Q: What does DFT (r2SCAN) give for Y4Ta2In3C3 in C2/c?
A: The worst-axis resistivity scaling figure of merit ρ0 × λ is 97.7 ×10⁻¹⁶ Ω m².

Q: What does DFT (r2SCAN) give for Ag6ZnAl2 in C2/c?
A: The worst-axis resistivity scaling figure of merit ρ0 × λ is 13.3 ×10⁻¹⁶ Ω m².

Q: What does DFT (r2SCAN) give for Zr4FeRu3 in P4/mmm?
A: The worst-axis resistivity scaling figure of merit ρ0 × λ is 36.4 ×10⁻¹⁶ Ω m².

Task: estimate the DFT (r2SCAN) result for SrAlSi in I4_1md.
Answer: worst-axis resistivity scaling figure of merit ρ0 × λ 23.4 ×10⁻¹⁶ Ω m²

Q: What does DFT (r2SCAN) give for HfMn2Ge2 in I4/mmm?
A: The worst-axis resistivity scaling figure of merit ρ0 × λ is 16.3 ×10⁻¹⁶ Ω m² and the current spin polarization is 28 %.

Q: What does DFT (r2SCAN) give for ScMgPd in P-62m?
A: The worst-axis resistivity scaling figure of merit ρ0 × λ is 29.4 ×10⁻¹⁶ Ω m².

Q: What does DFT (r2SCAN) give for HfPtAu in P4/mmm?
A: The worst-axis resistivity scaling figure of merit ρ0 × λ is 26.0 ×10⁻¹⁶ Ω m².

Task: estimate the DFT (r2SCAN) result for Ba2Mg16In in R3m.
Answer: worst-axis resistivity scaling figure of merit ρ0 × λ 30.0 ×10⁻¹⁶ Ω m²